Mn₃FeCo₄ (#123); TASK; net spin moment: 2.43 Bohr magnetons per atom